DFT results

BeAl2SnAs4 (space group I-42m), temperature: 300 / r2SCAN / maximum directional lattice thermal conductivity at room temperature from the Boltzmann transport equation with r2SCAN: 36.87 W/(m K) / isotropic average of the lattice thermal conductivity tensor at room temperature without isotopic disorder (phonon Boltzmann equation, r2SCAN meta-GGA): 37.69 W/(m K) / fractional four-phonon contribution to the inverse lifetime of heat-carrying phonons at room temperature from Boltzmann transport theory at the r2SCAN level: 8.4 % / thermal-conductivity-weighted median phonon mean free path at room temperature from r2SCAN BTE calculations: 324.4 nm / κph,a (300 K, r2SCAN BTE): 36.87 W/(m K) / lattice thermal conductivity along the b axis at room temperature (BTE, r2SCAN): 36.87 W/(m K)